DFT results

HSE06 with spin-orbit coupling run on monoclinic SrSb2 [P21/m] finished: narrowing of HSE06's band gap by spin-orbit coupling = 0.00 eV, band gap by HSE06 without spin-orbit coupling = 0.00 eV